Simulation summary

r²SCAN+rVV10 predicts that NaTlPu2Cl8 [P2/m] has a Pu spin moment magnitude (with SOC) of 4.51 μB.
LDA gives monoclinic molybdenum diarsenide(010) [C2/m, no. 12] (film 9.8 angstroms in thickness) (remark: doubtful: it includes the strain energy of another functional's geometry) a surface energy of 1.76 J/m^2.